Computed values

- 1L-MoS2 supported on WSi2(110): r²SCAN+rVV10 with HSE06 band edges (remark: the sheet didn't stay whole; this method failed a lab check: a barrier's change between two contacts, against spectra) electron barrier 0.543 eV, hole barrier 1.535 eV
- LaCrO4Br (C2/m, monoclinic): HSE calculated band gap 1.84 eV
- FrCuThS3 (Cmcm, orthorhombic): r²SCAN+rVV10 hole mass (along a) 1.1 m_e, hole mass (along c) 3.2 m_e, hole mass (along b) 5.3 m_e
- ZrPdPt (Cmcm, orthorhombic): r²SCAN shear modulus 48.8 GPa, Young's modulus 135 GPa, Poisson ratio 0.38, density 12.5 g/cm³, hydrostatic bulk modulus 183 GPa, universal anisotropy index 1.3
- In4Se3(100)/AgAlS2(110): r²SCAN+rVV10 work of separation 1.06 J/m², shortest distance across 2.41 Å, interface dipole 0.00 eV
- Ti2GaN (P6_3/mmc, hexagonal): r²SCAN plasma energy 3.8 eV, root mean square Fermi speed 0.41 ×10⁶ m/s, states of both spins at Fermi level 0.41 per eV per atom, electron phonon coupling lambda 0.30, transport electron phonon coupling 0.32, phonon energy below which half of the transport coupling lies 31 meV
- Bi3ScS6 (R-3, rhombohedral), neutral bismuth vacancy (V_{Bi}), Bi-rich limit: r²SCAN+rVV10 unrelaxed formation energy 5.10 eV, change of net moment 0.8 μB
- Cr5Ir6Al (Immm, orthorhombic): r²SCAN calculated band gap with spin-orbit coupling 0.00 eV